First-principles data

When TiCoGa₅ (#123) is calculated with DFT-r2SCAN, the modulus of the cobalt nuclear quadrupole coupling e²Qq/h is 7.05 MHz and the max. NQR freq. (Co) is 1.51 MHz. When Mg2ZrPt5 (I4/mmm) is calculated with DFT-r2SCAN, the modulus of the zirconium nuclear quadrupole coupling e²Qq/h is 15.5 MHz and the max. NQR freq. (Zr) is 4.66 MHz. We ran DFT-r2SCAN on Ti₂VRh (#123) and found that its modulus of the vanadium nuclear quadrupole coupling e²Qq/h is 5.31 MHz, its max. NQR freq. (V) is 1.14 MHz, its Vzz(Rh) is -5.70 ×10²¹ V/m² and its Rh-site field-gradient asymmetry parameter is 0.00. We ran DFT-r2SCAN on Mg₂BiSe (#166) and found that its modulus of the bismuth nuclear quadrupole coupling e²Qq/h is 578 MHz, its max. NQR freq. (Bi) is 96.4 MHz, its Vzz(Se) is 0.25 ×10²¹ V/m² and its Se-site field-gradient asymmetry parameter is 0.00. We ran r2SCAN+rVV10 on K6OTe2 (P-3m1) and found that its modulus of the oxygen nuclear quadrupole coupling e²Qq/h is 2.02 MHz, its max. NQR freq. (O) is 0.606 MHz, its Vzz(Te) is -1.59 ×10²¹ V/m² and its Te-site field-gradient asymmetry parameter is 0.00. When LaTaS₄ (#141) is calculated with r2SCAN+rVV10, the modulus of the tantalum nuclear quadrupole coupling e²Qq/h is 511 MHz, the max. NQR freq. (Ta) is 110 MHz, the Vzz(S) is 1.71 ×10²¹ V/m², the S-site field-gradient asymmetry parameter is 0.44, the modulus of the sulfur nuclear quadrupole coupling e²Qq/h is 2.86 MHz and the max. NQR freq. (S) is 1.48 MHz. We ran r2SCAN+rVV10 on TiNbS₄ (#12) and found that its modulus of the niobium nuclear quadrupole coupling e²Qq/h is 45.7 MHz and its max. NQR freq. (Nb) is 7.59 MHz. We ran r2SCAN+U on Ni₂ScSbO₆ (#146) and found that its modulus of the antimony nuclear quadrupole coupling e²Qq/h is 17.3 MHz and its max. NQR freq. (Sb) is 5.19 MHz. We ran r2SCAN+rVV10 on CsSH (#87) and found that its modulus of the sulfur nuclear quadrupole coupling e²Qq/h is 29.3 MHz and its max. NQR freq. (S) is 14.6 MHz. When KLaSiS₄ (#4) is calculated with r2SCAN+rVV10, the modulus of the lanthanum nuclear quadrupole coupling e²Qq/h is 38.8 MHz, the max. NQR freq. (La) is 7.60 MHz, the Vzz(Si) is -1.18 ×10²¹ V/m² and the Si-site field-gradient asymmetry parameter is 0.49. When Zr₄NiCu (#97) is calculated with DFT-r2SCAN, the modulus of the nickel nuclear quadrupole coupling e²Qq/h is 1.16 MHz, the max. NQR freq. (Ni) is 0.578 MHz, the Vzz(Cu) is -0.19 ×10²¹ V/m², the Cu-site field-gradient asymmetry parameter is 0.00, the modulus of the copper nuclear quadrupole coupling e²Qq/h is 1.00 MHz and the max. NQR freq. (Cu) is 0.501 MHz. When Ti₂IrB₂ (#127) is calculated with DFT-r2SCAN, the modulus of the boron nuclear quadrupole coupling e²Qq/h is 0.169 MHz and the max. NQR freq. (B) is 0.087 MHz. We ran DFT-r2SCAN on TiTa₂Al (#123) and found that its modulus of the tantalum nuclear quadrupole coupling e²Qq/h is 719 MHz, its max. NQR freq. (Ta) is 151 MHz, its Vzz(Al) is -0.93 ×10²¹ V/m², its Al-site field-gradient asymmetry parameter is 0.00, its modulus of the aluminum nuclear quadrupole coupling e²Qq/h is 3.30 MHz and its max. NQR freq. (Al) is 0.989 MHz. We ran r2SCAN+rVV10 on Rb₃PaSb₃Se₈ (#166) and found that its modulus of the antimony nuclear quadrupole coupling e²Qq/h is 41.8 MHz and its max. NQR freq. (Sb) is 12.5 MHz. When Ba3ZnTa2O9 (P-3m1) is calculated with DFT-r2SCAN, the modulus of the tantalum nuclear quadrupole coupling e²Qq/h is 230 MHz and the max. NQR freq. (Ta) is 49.2 MHz. We ran DFT-r2SCAN on Mg₃NiPd₂In₃ (#189) and found that its modulus of the nickel nuclear quadrupole coupling e²Qq/h is 8.88 MHz, its max. NQR freq. (Ni) is 4.44 MHz, its Vzz(In) is -7.87 ×10²¹ V/m², its In-site field-gradient asymmetry parameter is 0.41, its modulus of the indium nuclear quadrupole coupling e²Qq/h is 147 MHz and its max. NQR freq. (In) is 24.1 MHz. We ran DFT-r2SCAN on HfPdZn₄ (#191) and found that its modulus of the palladium nuclear quadrupole coupling e²Qq/h is 38.2 MHz, its max. NQR freq. (Pd) is 11.5 MHz, its Vzz(Zn) is 4.60 ×10²¹ V/m², its Zn-site field-gradient asymmetry parameter is 0.00, its modulus of the zinc nuclear quadrupole coupling e²Qq/h is 13.6 MHz and its max. NQR freq. (Zn) is 4.07 MHz. When TiAsSe4 (C2/m) is calculated with r2SCAN+rVV10, the modulus of the arsenic nuclear quadrupole coupling e²Qq/h is 27.7 MHz and the max. NQR freq. (As) is 14.3 MHz. We ran DFT-r2SCAN on tetrarooseveltite (BiAsO₄) and found that its modulus of the arsenic nuclear quadrupole coupling e²Qq/h is 29.0 MHz, its max. NQR freq. (As) is 14.5 MHz, its Vzz(O) is 13.5 ×10²¹ V/m², its O-site field-gradient asymmetry parameter is 0.48, its modulus of the oxygen nuclear quadrupole coupling e²Qq/h is 8.36 MHz and its max. NQR freq. (O) is 2.41 MHz. We ran DFT-r2SCAN on Ba₂TaMoN₅ (#36) and found that its modulus of the molybdenum nuclear quadrupole coupling e²Qq/h is 4.49 MHz and its max. NQR freq. (Mo) is 1.27 MHz. When C₁₁H₁₃ClN₂O (#2) is calculated with r2SCAN+rVV10, the modulus of the chlorine nuclear quadrupole coupling e²Qq/h is 10.1 MHz and the max. NQR freq. (Cl) is 5.16 MHz. When BiTiSbO₆ (#149) is calculated with DFT-r2SCAN, the modulus of the titanium nuclear quadrupole coupling e²Qq/h is 10.5 MHz, the max. NQR freq. (Ti) is 2.25 MHz, the Vzz(Sb) is 3.21 ×10²¹ V/m², the Sb-site field-gradient asymmetry parameter is 0.00, the modulus of the antimony nuclear quadrupole coupling e²Qq/h is 42.2 MHz and the max. NQR freq. (Sb) is 12.7 MHz. When La₂Ni₄CuGe₃ (#115) is calculated with DFT-r2SCAN, the modulus of the copper nuclear quadrupole coupling e²Qq/h is 20.5 MHz and the max. NQR freq. (Cu) is 10.3 MHz. When K3Ca2TcO6 (C2/m) is calculated with DFT-r2SCAN, the modulus of the technetium nuclear quadrupole coupling e²Qq/h is 32.1 MHz and the max. NQR freq. (Tc) is 5.33 MHz.